DFT results

Ca$_{4}$SiN$_{4}$ (P2$_{1}$/c), (1 0 $\bar{1}$)-oriented surface, outermost layer Ca, subsurface Ca and 2 N by DFT-r2SCAN => outward displacement of the outermost Ca atoms relative to the slab centre -0.35 Å
PdSiS2Se (C2/m) by rev-vdW-DF2 => mean atomic volume 21.7 Å³ per atom
TaSeS (P2/m) by DFT-PBEsol (remark: doubtful: it includes the strain energy of another functional's geometry) => formation enthalpy -0.96 eV/atom
La$_{10}$Ge$_{3}$Te$_{3}$ (P$\bar{6}$2m) by DFT-r2SCAN => total spin magnetization with SOC 3.08 μB per formula unit
Hf$_{4}$ZnC$_{2}$S (P$\bar{6}$m2) by DFT-r2SCAN => formation enthalpy -1.05 eV/atom
Cu2WO4 (P-1), Gd on Cu's site, site 2i at 0.22 0.7 0.4 by r2SCAN with HSE06 band edges (remark: further charges may be stable) => emission FWHM at 300 K for hole capture in charge state +1 0.38 eV
Ba4AuN (Cmcm) by DFT-r2SCAN => ε″ (interband, 3 eV) 4.6, ε″ (interband, 5 eV) 4.3
Ge$_{3}$SeTe$_{2}$ (C2/c) by DFT-r2SCAN => formation enthalpy -0.03 eV/atom
EuRuTeO$_{6}$ (P$\bar{3}$1c), 151Eu Mössbauer parameters by DFT-r2SCAN => δ(Eu) relative to EuF$_{3}$ -6.1 mm/s
Sr7LaTi6V2N16 (P4mm), double counting: fixed, bands: pbesol, kelvin: 600 by PBEsol+DMFT at 600 K with a fixed double counting => magnetic-ion PDOS normalized to the total DOS at the poorer DMFT gap edge (0 when the gap is absent or determined by a wide band) 0.00 %
SrNp$_{2}$F$_{12}$ (I4/mcm) by DFT-r2SCAN => nearest-neighbour Np–F distance 2.08 Å, nearest-neighbour Sr–F distance 2.49 Å
ordered Ta$_{0.5}$Nb$_{0.5}$Co$_{3}$ (Fm$\bar{3}$m) by DFT-r2SCAN => mean atomic volume 11.9 Å³ per atom